DFT results

[r²SCAN] Na2ZnB6O11 [C2/c]: absolute value of eQV_zz/h at the zinc nucleus = 52.1 MHz, Zn NQR frequency ν_NQR (highest line) = 15.5 MHz
[r²SCAN] Ac2BiHO [I-4m2]: absolute value of eQV_zz/h at the hydrogen nucleus = 0.0032 MHz, H NQR frequency ν_NQR (highest line) = 0.0024 MHz
[r²SCAN+rVV10] CsK2Ag3Bi2 [R-3m]: absolute value of eQV_zz/h at the bismuth nucleus = 225 MHz, Bi NQR frequency ν_NQR (highest line) = 37.5 MHz
[r²SCAN] SrRuGa2 [R-3m]: absolute value of eQV_zz/h at the ruthenium nucleus = 26.5 MHz, Ru NQR frequency ν_NQR (highest line) = 7.96 MHz, main component V_zz of the EFG tensor at Ga = 9.36 ×10²¹ V/m², Ga quadrupolar asymmetry parameter η_Q = 0.00, absolute value of eQV_zz/h at the gallium nucleus = 38.7 MHz, Ga NQR frequency ν_NQR (highest line) = 19.4 MHz